Simulation summary

compound & symmetry & case & functional & remark & result \\
\hline
orthorhombic MnFeO$_3$ & Ibca & - & r²SCAN+U & - & spin polarisation of a current along its best direction 0.0 %; largest altermagnetic splitting 0.00 eV; mean altermagnetic splitting 0.000 eV \\
MnP-type PdSi & Pnma & neutral vacancy on the Pd sublattice, simulation box of 32 atoms & DFT (PBE) & - & density of states within about 0.4 eV of the Fermi level 0.284 states/eV per atom \\
zinc-blende CuCl(110) surface & - & thickness t = 5.6 Å & r²SCAN+D3(BJ) & doubtful: it includes the strain energy of another functional's geometry & surface energy 0.1 J/m2 \\
CdIBr & C2/m & - & HSE06 hybrid DFT & - & calculated least direct gap 3.44 eV \\